## AuNa₂Cl (Fm3̄m)
rSCAN results
unit cell volume: 362.3 Å³
number of atoms in the cell: 16
volume per atom: 22.64 Å³